{"compound": "ZrFe6Sn6", "space_group": "P6/mmm", "method": "r²SCAN+DMFT at 600 K with a fixed double counting", "magnetic-ion contribution to the states at the poorer edge of the DMFT gap (0 if there is no gap or a wide band sets it) [%]": 0.00}
{"compound": "Cr2Th3N6", "space_group": "I4/mmm", "system": "j: 1.0, double counting: following, bands: r2scan, kelvin: 600", "method": "r²SCAN+DMFT at 600 K with J = 1 eV", "magnetic-ion contribution to the states at the poorer edge of the DMFT gap (0 if there is no gap or a wide band sets it) [%]": 0.00}
{"compound": "Mg4Sc5Ti3S16", "space_group": "R-3m", "system": "double counting: fixed, bands: r2scan, kelvin: 600", "method": "r²SCAN+DMFT at 600 K with a fixed double counting", "magnetic-ion contribution to the states at the poorer edge of the DMFT gap (0 if there is no gap or a wide band sets it) [%]": 0.00}
{"compound": "CsCl-type rhodium aluminide", "method": "PBEsol+DMFT at 600 K with a fixed double counting", "magnetic-ion contribution to the states at the poorer edge of the DMFT gap (0 if there is no gap or a wide band sets it) [%]": 0.00}
{"compound": "YFeSi2", "space_group": "Cmcm", "system": "double counting: fixed, bands: r2scan, kelvin: 600", "method": "r²SCAN+DMFT at 600 K with a fixed double counting", "magnetic-ion contribution to the states at the poorer edge of the DMFT gap (0 if there is no gap or a wide band sets it) [%]": 0.00}
{"compound": "Co3Cu5", "space_group": "P4/nmm", "method": "PBEsol+DMFT at 600 K with a fixed double counting", "magnetic-ion contribution to the states at the poorer edge of the DMFT gap (0 if there is no gap or a wide band sets it) [%]": 0.00}
{"compound": "Pd13Se2", "space_group": "P-1", "method": "r²SCAN+DMFT at 600 K with a fixed double counting", "magnetic-ion contribution to the states at the poorer edge of the DMFT gap (0 if there is no gap or a wide band sets it) [%]": 0.00}
{"compound": "Ti5VCrBi", "space_group": "P4/mmm", "method": "PBEsol+DMFT at 600 K with a fixed double counting", "magnetic-ion contribution to the states at the poorer edge of the DMFT gap (0 if there is no gap or a wide band sets it) [%]": 0.00}
{"compound": "Mn2ZnC", "space_group": "P63/mmc", "method": "PBEsol+DMFT at 600 K with a fixed double counting", "magnetic-ion contribution to the states at the poorer edge of the DMFT gap (0 if there is no gap or a wide band sets it) [%]": 0.00}
{"compound": "Nb2Fe", "space_group": "Cmmm", "system": "double counting: fixed, bands: pbesol, kelvin: 600", "method": "PBEsol+DMFT at 600 K with a fixed double counting", "magnetic-ion contribution to the states at the poorer edge of the DMFT gap (0 if there is no gap or a wide band sets it) [%]": 0.00}
{"compound": "BeMnO2", "space_group": "P3121", "method": "PBEsol+DMFT at 600 K", "magnetic-ion contribution to the states at the poorer edge of the DMFT gap (0 if there is no gap or a wide band sets it) [%]": 0.00}
{"compound": "CrSi", "space_group": "P213", "method": "r²SCAN+DMFT at 600 K with a fixed double counting", "magnetic-ion contribution to the states at the poorer edge of the DMFT gap (0 if there is no gap or a wide band sets it) [%]": 0.00}
{"compound": "Co4Ni", "space_group": "P63/mmc", "method": "PBEsol+DMFT at 600 K with a fixed double counting", "magnetic-ion contribution to the states at the poorer edge of the DMFT gap (0 if there is no gap or a wide band sets it) [%]": 0.00}
{"compound": "Co3In2O8", "space_group": "C2/m", "method": "r²SCAN+DMFT at 600 K with a fixed double counting", "magnetic-ion contribution to the states at the poorer edge of the DMFT gap (0 if there is no gap or a wide band sets it) [%]": 0.00}
{"compound": "Mn3FeSi4", "space_group": "R3", "system": "double counting: fixed, bands: r2scan, kelvin: 600", "method": "r²SCAN+DMFT at 600 K with a fixed double counting", "magnetic-ion contribution to the states at the poorer edge of the DMFT gap (0 if there is no gap or a wide band sets it) [%]": 0.00, "mean long-time local moment on iron in dynamical mean-field theory [μB]": 0.28}
{"compound": "MnBe2", "space_group": "P63/mmc", "system": "double counting: fixed, bands: pbesol, kelvin: 600", "method": "PBEsol+DMFT at 600 K with a fixed double counting", "magnetic-ion contribution to the states at the poorer edge of the DMFT gap (0 if there is no gap or a wide band sets it) [%]": 0.00, "mean long-time local moment on manganese in dynamical mean-field theory [μB]": 1.38}
{"compound": "Fe4Ni5", "space_group": "I4/mmm", "system": "double counting: fixed, bands: pbesol, kelvin: 600", "method": "PBEsol+DMFT at 600 K with a fixed double counting", "magnetic-ion contribution to the states at the poorer edge of the DMFT gap (0 if there is no gap or a wide band sets it) [%]": 0.00}
{"compound": "monoclinic iron(III) niobate", "space_group": "P2/c", "method": "PBEsol+DMFT at 600 K", "magnetic-ion contribution to the states at the poorer edge of the DMFT gap (0 if there is no gap or a wide band sets it) [%]": 8}